Calculated properties

Within DFT-r2SCAN, La4PtGa (P2_1/m) is found to have an average Bader volume of La of 29.3 Å³, an average Bader volume of Pt of 35.0 Å³ and an average Bader volume of Ga of 37.0 Å³.
PrMn2Si2 (I4/mmm) was studied in DFT-r2SCAN, where its average Bader volume of Pr equals 20.1 Å³, its average Bader volume of Mn equals 14.0 Å³ and its average Bader volume of Si equals 21.1 Å³.
Within DFT-r2SCAN, CsAg(NO3)2 (C2/m) is found to have an average Bader volume of Cs of 36.5 Å³, an average Bader volume of Ag of 20.8 Å³, an average Bader volume of N of 5.1 Å³ and an average Bader volume of O of 14.9 Å³.
Cs2NpBr4F2 (C2/m) was studied in r²SCAN+U, where its average Bader volume of Cs equals 39.8 Å³, its average Bader volume of Np equals 18.7 Å³, its average Bader volume of Br equals 41.7 Å³ and its average Bader volume of F equals 19.8 Å³.
Na2YReN4 (I2_12_12_1) was studied in DFT-r2SCAN, where its average Bader volume of Na equals 8.6 Å³, its average Bader volume of Y equals 13.5 Å³, its average Bader volume of Re equals 12.7 Å³ and its average Bader volume of N equals 17.9 Å³.
ScTi2Co9 (R-3m) was studied in DFT-r2SCAN, where its average Bader volume of Sc equals 10.6 Å³, its average Bader volume of Ti equals 10.5 Å³ and its average Bader volume of Co equals 13.3 Å³.
C4H8CoO7 (P-1) was studied in r²SCAN+U+rVV10, where its average Bader volume of Co equals 9.4 Å³, its average Bader volume of H equals 2.8 Å³, its average Bader volume of C equals 7.7 Å³ and its average Bader volume of O equals 15.7 Å³.
Within DFT-r2SCAN, Ba2LaBiO6 (Fm-3m) is found to have an average Bader volume of Ba of 25.4 Å³, an average Bader volume of La of 17.2 Å³, an average Bader volume of Bi of 12.1 Å³ and an average Bader volume of O of 15.5 Å³.